First-principles data

With r²SCAN, we obtain for a Tl_{Sn} center (next to 1 Ge, 1 Si and 2 Sn) in triclinic Ge₂Si₄Sn [P1, No. 1] (1 in every 4 substituted) a substitution energy of 0.40 eV.

With PET-OMat-S (machine-learned potential), we obtain for Te substituting for I in H6AlO4I [C2/c] (1 in 4) a substitution energy of 2.04 eV.

With GGA-PBEsol, we obtain for an Al_{Co} center in cubic Zr-Co-Au compound ZrCo₄Au [F-43m, No. 216] (1 in every 16 substituted) a substitution energy of -0.90 eV.

With SevenNet-l3i5 (machine-learned potential), we obtain for a P_{Se} center in orthorhombic Cs₂Pt₃Se₄ (cesium platinum selenide) [Fmmm, No. 69] (1 in every 16 substituted) a substitution energy of 0.06 eV.

Calculations on a C_{Zn} center in wurtzite zinc monoselenide (1 in every 18 substituted) with HSE (remark: doubtful: it includes the strain energy of another functional's geometry) yield a substitution energy of 7.06 eV.

With HSE, we obtain for C substituting for Si in stannite Cu2ZnSiTe4 [I-42m] (1 in 5) (remark: doubtful: it includes the strain energy of another functional's geometry) a substitution energy of 3.87 eV.

Calculations on an Al_{In} center (site 4 of 4) in orthorhombic AsIn₆P₅ [Pmm2, No. 25] (1 in every 12 substituted) with MS-PBEl (remark: doubtful: it includes the strain energy of another functional's geometry) yield a substitution energy of -0.79 eV.

With OFR2, we obtain for a S_{Te} center in cubic Be₃ZnTe₄ (beryllium zinc telluride) [P-43m, No. 215] (1 in every 32 substituted) (remark: doubtful: it includes the strain energy of another functional's geometry) a substitution energy of -0.80 eV.

Calculations on a Sn_{Ta} center in rhombohedral Ta-Fe-Ni compound Ta₂Fe₃Ni [R-3m, No. 166] (1 in every 8 substituted) with r²SCAN (remark: doubtful: it includes the strain energy of another functional's geometry) yield a substitution energy of 0.34 eV.

Calculations on a N_{S} center (site 3 of 3) in monoclinic CdS₃TeZn₃ [Cm, No. 8] (1 in every 12 substituted) with DFT-LDA (remark: doubtful: it includes the strain energy of another functional's geometry) yield a substitution energy of 2.14 eV.

Calculations on an In_{P} center in wurtzite-derived Mg₂N₃P (1 in every 8 substituted) with r²SCAN yield a substitution energy of 7.54 eV.

With optB88-vdW, we obtain for a La_{Ba} center (12-fold site) in rhombohedral Ba-Sr-Ir compound Ba₈Sr₆Ir [R-3, No. 148] (1 in every 16 substituted) (remark: doubtful: it includes the strain energy of another functional's geometry) a substitution energy of 0.26 eV.

Calculations on a B_{C} center in tetragonal CCaGe₂Mo₂ [P4/mmm, No. 123] (1 in every 4 substituted) with BEEF-vdW (remark: doubtful: it includes the strain energy of another functional's geometry) yield a substitution energy of -0.07 eV.

With MS-PBEl, we obtain for a Zn_{In} center in trigonal Sc-Pt-Au-In compound Sc₃PtAu₂In₃ [P31m, No. 157] (1 in every 9 substituted) (remark: doubtful: it includes the strain energy of another functional's geometry) a substitution energy of 0.36 eV.

Calculations on an Ag_{Cu} center in triclinic copper(II) niobate (CuNb₂O₆) [P-1, No. 2] (1 in every 4 substituted) with r²SCAN (remark: not the ground state) yield a substitution energy of 1.14 eV.

With r²SCAN, we obtain for P substituting for S (next to 3 In and 1 Rh) in RhIn2S4 [Imma] (1 in 16) a substitution energy of 0.95 eV.